Within r²SCAN, orthorhombic Mg2In in #59 is found to have an average volume of magnesium atoms by Bader partitioning of 9.1 Å^3 and an average volume of indium atoms by Bader partitioning of 49.8 Å^3. Within r²SCAN, monoclinic SrB2S4 in #9 is found to have an average volume of strontium atoms by Bader partitioning of 20.4 Å^3, an average volume of boron atoms by Bader partitioning of 3.8 Å^3 and an average volume of sulfur atoms by Bader partitioning of 28.3 Å^3. Within r²SCAN, orthorhombic VPdB in #63 is found to have an average volume of vanadium atoms by Bader partitioning of 8.6 Å^3, an average volume of palladium atoms by Bader partitioning of 16.5 Å^3 and an average volume of boron atoms by Bader partitioning of 8.1 Å^3. hexagonal Ba2Zn6Ga3 in #189 was studied in r²SCAN, where its average volume of barium atoms by Bader partitioning equals 26.8 Å^3, its average volume of zinc atoms by Bader partitioning equals 19.6 Å^3 and its average volume of gallium atoms by Bader partitioning equals 23.3 Å^3. Within r²SCAN, tetragonal BaPtGaAl2 in #107 is found to have an average volume of barium atoms by Bader partitioning of 24.8 Å^3, an average volume of platinum atoms by Bader partitioning of 34.7 Å^3, an average volume of gallium atoms by Bader partitioning of 26.1 Å^3 and an average volume of aluminum atoms by Bader partitioning of 11.6 Å^3. Within r²SCAN, orthorhombic Fr2AmO3 in #36 is found to have an average volume of francium atoms by Bader partitioning of 38.4 Å^3, an average volume of americium atoms by Bader partitioning of 18.4 Å^3 and an average volume of oxygen atoms by Bader partitioning of 18.0 Å^3. Within r2SCAN+rVV10, monoclinic Rb2NaBAs2 in #12 is found to have an average volume of rubidium atoms by Bader partitioning of 30.8 Å^3, an average volume of sodium atoms by Bader partitioning of 11.0 Å^3, an average volume of boron atoms by Bader partitioning of 16.8 Å^3 and an average volume of arsenic atoms by Bader partitioning of 46.4 Å^3. Within r²SCAN, cubic KAu (potassium auride) in #221 is found to have an average volume of potassium atoms by Bader partitioning of 20.4 Å^3 and an average volume of gold atoms by Bader partitioning of 40.0 Å^3.